Simulation summary

CaC$_{2}$As$_{2}$ in P$\bar{1}$, ISPIN = 1
functional: r²SCAN
ρ: 3.74 g/cm^3
cohesive energy: 5.07 eV atom⁻¹
density of states at the Fermi level: 0.133 per eV per atom

C$_{2}$N$_{2}$S in Cmce
functional: HSE06+D3
ρ: 1.373 g/cm^3
mean NN distance: 1.262 angstrom
cell parameter a: 8.868 angstrom
b-axis lattice constant: 7.060 angstrom
c: 13.00 angstrom
⟨d⟩ from the S site to its 2 NNs: 1.689 angstrom

Ti$_{2}$Y$_{2}$Ge$_{2}$N in I4/mmm
functional: r²SCAN
ρ: 5.62 g/cm^3
bulk modulus: 105 GPa

amorphous Nb$_{0.51}$Ta$_{0.17}$Ti$_{0.12}$Te$_{0.2}$O$_{2.34}$
functional: r²SCAN+rVV10
remark: a learned potential made the glass
mass density: 5.12 g/cm^3

alpha-NdB$_{3}$O$_{6}$
functional: r²SCAN
ρ: 4.46 g/cm^3
E$_{hull}$ (compound itself excluded from the hull): -14 meV atom⁻¹

amorphous lanthanum zirconium oxynitride (Zr/(La+Zr) = 0.5, N/(N+O) = 0.44)
functional: r²SCAN+rVV10
remark: a learned potential made the glass
mass density: 5.807 g/cm^3
Young modulus: 89.6 GPa
mean cationic coordination number ⟨CN⟩: 5.80
bond length averaged over all bonds: 2.336 angstrom
formation energy: -2.72 eV atom⁻¹

La6WN8 in Fm-3m
functional: r²SCAN
ρ: 7.01 g/cm^3
cohesive energy: 5.98 eV atom⁻¹

Na$_{24}$K$_{5}$ in Cmmm
functional: r²SCAN
ρ: 0.95 g/cm^3
E$_{hull}$ (compound itself excluded from the hull): 13 meV atom⁻¹
cohesive energy: 1.03 eV atom⁻¹
density of states at the Fermi level: 0.53 per eV per atom

Ga$_{2}$CuPtCa in P4/nmm
functional: r²SCAN
ρ: 7.97 g/cm^3

AlCuSiSe$_{4}$ in I$\bar{4}$
functional: r²SCAN+rVV10
ρ: 4.52 g/cm^3
E$_{hull}$ (compound itself excluded from the hull): 1 meV atom⁻¹
cohesive energy: 3.99 eV atom⁻¹
measured: AlCuSiSe4 (tetragonal): density 4.23 g/cm³

Ba$_{2}$Mg$_{2}$P$_{2}$O$_{11}$Se in P2$_{1}$/c
functional: r²SCAN
ρ: 4.08 g/cm^3
E$_{hull}$ (compound itself excluded from the hull): 16 meV atom⁻¹
cohesive energy: 5.37 eV atom⁻¹

Cu$_{2}$LaO$_{4}$ in Cmmm
functional: r²SCAN
ρ: 5.85 g/cm^3
E$_{hull}$ (compound itself excluded from the hull): 45 meV atom⁻¹
cohesive energy: 5.10 eV atom⁻¹
density of states at the Fermi level: 0.28 per eV per atom

RhBa$_{3}$N$_{3}$ in P6$_{3}$/m
functional: r²SCAN
ρ: 5.84 g/cm^3

AgAl3As2Te2 in P-4m2
functional: r²SCAN+rVV10
ρ: 4.69 g/cm^3
E$_{hull}$ (compound itself excluded from the hull): 32 meV atom⁻¹
cohesive energy: 3.66 eV atom⁻¹

In$_{3}$Pd$_{4}$Sc in I4/mmm
functional: r²SCAN
ρ: 9.71 g/cm^3
E$_{hull}$ (compound itself excluded from the hull): -4 meV atom⁻¹
cohesive energy: 4.18 eV atom⁻¹
density of states at the Fermi level: 0.33 per eV per atom

NbTiC in P3m1
functional: r²SCAN
ρ: 6.22 g/cm^3